bilayer of CuSe₂Cl / r2SCAN+rVV10 (remark: this method failed a lab check: normal stiffness) / perpendicular interlayer spring constant per unit area (k_⊥): 55.4 GPa/nm
bilayer of Ni₂AsTe₂ / r2SCAN+rVV10 / perpendicular interlayer spring constant per unit area (k_⊥): 40.6 GPa/nm / tangential interface stiffness (K_t): 11.1 GPa/nm / spacing between the closest atomic planes of the two layers: 3.368 angstrom